Sc$_3$PtO in Pm-3m, cubic / GGA-PBE / energy of formation: -1.72 eV per atom
NiSi3P4 in Fmm2 / GGA-PBE / energy of formation: -0.23 eV per atom